Simulation summary

At the Boltzmann transport at a constant relaxation time (r2SCAN's bands fitted to HSE06's, without spin-orbit coupling) level, NaScS2 in R-3m (temperature: 300, bands: hse06, doping: 18) shows a S (CRTA, n_e = 10¹⁸ cm⁻³, T = 300 K) of -565 uV/K, a conductivity mass m_cond at room temperature and an electron density of 10¹⁸/cm³ of 0.66 m_0, an electron complexity factor at n = 10¹⁸ cm⁻³ and T = 300 K of 4.3, an n-type PF_max (300 K, τ = 10 fs) of 14.7 μW/(cm K²), an n-type PF_max (best axis, 300 K, τ = 10 fs) of 17.4 μW/(cm K²) and an n-type power factor anisotropy at room temperature (best-axis peak over worst-axis value at the same doping) of 1.9.